Task: estimate the r²SCAN+rVV10 result for amorphous B$_{0.44}$Al$_{0.33}$Ge$_{0.23}$O$_{1.62}$ (remark: a learned potential made the glass).
Answer: ρ 2.886 g/cm^3, elastic modulus 64.420 GPa, average cation CN 3.795, bond length averaged over all bonds 1.638 Å and energy of formation -2.495 eV atom⁻¹

Task: estimate the r²SCAN shifted to the HSE06 gap result for tetragonal CaZrO$_3$ (calcium zirconate) [P4mm].
Answer: energy at which direct absorption first reaches 1 per micrometre 5.70 eV, calculated E$_{onset}$ − E$_g$ 0.64 eV, energy at which direct absorption first reaches 10 per micrometre 6.35 eV, α$_{dir}$(589 nm) 0.00 per μm and photovoltaic efficiency limit of a 0.5 μm film from direct optical transitions 0.0 %

Task: estimate the BEEF-vdW result for tetragonal Ba$_2$F$_2$OSe$_2$V$_2$ [I4/mmm] (remark: not the ground state).
Answer: volume per atom 19.7 Å³/atom

Task: estimate the r²SCAN+U result for rhombohedral CaCoF$_6$ [R$\bar{3}$].
Answer: Curie-Weiss temperature θ$_{CW}$ -0.61 K

Q: What does r²SCAN+rVV10 give for rhombohedral P$_2$S$_3$Se$_3$Sn [R3] (calculated at 600 K)?
A: The lattice thermal conductivity κ$_L$ is 1.6 W/m·K, the isotopically pure κ$_{ph}$ is 1.6 W/m·K, the lattice thermal conductivity at a grain size of 100 nm is 1.2 W/m·K, the phonon thermal diffusivity is 0.99 mm²/s, the volumetric heat capacity at constant volume is 1.63 MJ/(m³ K) and the anharmonic phonon linewidth as a percentage of phonon frequency (weighted by heat capacity) is 3.4.

Task: estimate the r²SCAN result for monoclinic AlTiV [C2/m].
Answer: d ln M/d ln V 1.38 and incompressibility K 120 GPa

Q: What does HSE06 give for trigonal Al$_2$AsGeNa [P3m1]?
A: The calculated E$_g$ (direct) is 0.83 eV.

Q: What does r²SCAN + SOC give for Zr6FeTe2 [P-62m]?
A: The magnetocrystalline anisotropy K is 0.17 MJ/m³ and the magnetocrystalline energy is 0.21 meV per magnetic atom.

Task: estimate the SOGGA result for triclinic As$_3$Ba$_4$I$_3$Ra$_2$ [P$\bar{1}$].
Answer: energy of mixing ΔE$_{mix}$ (reference states: Ra$_2$AsI and Ba$_2$AsI, both in space group R$\bar{3}$m) 2.797 meV per atom

Q: What does r²SCAN+rVV10 give for Li2C2N8·2H2O [P-1]?
A: The max. phonon frequency is 3323 cm^-1, the highest LO phonon frequency at Γ is 3323 cm^-1, the phonon band center is 895 cm^-1, the Debye temperature θ$_D$ from the average phonon frequency is 1716 K, the max. phononic bandgap width is 1451 cm^-1 and the zero-point energy is 166.4 meV per atom.

Task: estimate the r²SCAN+rVV10 result for monoclinic BrI$_3$Pt [Cc].
Answer: ΔH$_f$ -0.20 eV atom⁻¹

Task: estimate the r²SCAN result for hexagonal C$_2$GaHf$_4$Zn [P$\bar{6}$m2].
Answer: electric field gradient (EFG) V$_{zz}$ at zinc nuclei -13.0 ×10²¹ V/m², Zn quadrupolar asymmetry parameter η$_Q$ 0.00, Zn quadrupolar coupling constant C$_Q$ (absolute value) 38.3 MHz, highest ν$_{NQR}$(Zn) 11.5 MHz, electric field gradient (EFG) V$_{zz}$ at gallium nuclei -16.7 ×10²¹ V/m² and Ga quadrupolar asymmetry parameter η$_Q$ 0.00

Task: estimate the r²SCAN result for tetragonal Au$_4$CuGe$_3$Sr$_2$ [P$\bar{4}$m2].
Answer: partial DOS of Sr 4d states at E$_F$ per eV and Sr atom 0.34, partial DOS of Cu 3d states at E$_F$ per eV and Cu atom 0.083, partial DOS of Au 5d states at E$_F$ per eV and Au atom 0.11, partial DOS of Ge 4s states at E$_F$ per eV and Ge atom 0.051 and partial DOS of Ge 4p states at E$_F$ per eV and Ge atom 0.49

Task: estimate the r²SCAN result for Zr2Ta4In3C3 [C2/c].
Answer: average Bader volume of Zr 13.7 Å3, average Bader volume of Ta 15.1 Å3, average Bader volume of In 23.7 Å3 and average Bader volume of C 12.2 Å3

Task: estimate the r²SCAN result for Sr2PaO4 [Pbam].
Answer: electron effective mass m$_e$* along the a direction 0.60 mₑ, electron effective mass along b 0.78 mₑ and effective mass of electrons along the crystallographic c axis 0.82 mₑ

Q: What does r²SCAN+rVV10 give for a cubic TiN (100)/orthorhombic RuAs$_2$ (010) stack, fit 3?
A: The shortest nearest-neighbour distance across the interface is 2.63 Å and the interface dipole potential is -2.02 eV.

Task: estimate the r²SCAN+rVV10 result for triclinic Cl$_8$Hg$_2$TcTl [P$\bar{1}$].
Answer: hole mass 26° off [011] 1.4 mₑ and hole mass 26° off [11$\bar{1}$] 3.9 mₑ

Q: What does r²SCAN give for monoclinic NbO$_2$ (niobium dioxide) [P2$_1$/c] (calculated at 300 K)?
A: The κ$_L$ along a in a single 100 nm grain is 6.1 W/m·K, the single-grain lattice thermal conductivity κ$_l$ (b axis, 100 nm grain) is 5.8 W/m·K and the lattice contribution to the thermal conductivity along c within one grain of size 100 nm is 6.3 W/m·K.

Task: estimate the r²SCAN+SOC result for a hexagonal AgAlZr(10$\bar{1}$0) slab [P$\bar{6}$2m] (11.7 Å thick film).
Answer: calculated band gap 0.00 eV

Task: estimate the r²SCAN result for orthorhombic F$_6$FrInMg [Imma].
Answer: ΔH$_f$ -3.24 eV atom⁻¹

Q: What does r²SCAN+U give for FeVMoO7 [P-1]?
A: The single-crystal elastic constant C24 is -0.4 GPa, the single-crystal elastic constant C25 is -6.2 GPa, the single-crystal elastic constant C26 is -10.4 GPa, the single-crystal elastic constant C34 is -6.4 GPa, the single-crystal elastic constant C35 is -22.5 GPa and the single-crystal elastic constant C36 is 1.2 GPa.

Task: estimate the r²SCAN result for the Ga-N pair ($\mathrm{Ga_{i}}$–$\mathrm{N_{O}}$) in monoclinic gallium(III) oxide.
Answer: (2+/0) transition level above the valence band 3.22 eV

Q: What does r²SCAN give for V6GeSi [Pm-3]?
A: The volume-specific absorption cross-section σ$_{abs}$/V of a small sphere in H₂O (400–700 nm) is 10 μm²/μm³ and the volume-specific absorption cross-section σ$_{abs}$/V of a small sphere in H₂O (700–1350 nm) is 3.8 μm²/μm³.

Q: What does r²SCAN give for Zr2Ni2Rh4B [I4/mmm]?
A: The intensity reflection coefficient at 450 nm is 56 %, the intensity reflection coefficient at 550 nm is 55 %, the intensity reflection coefficient at 633 nm is 55 % and the intensity reflection coefficient at 650 nm is 55 %.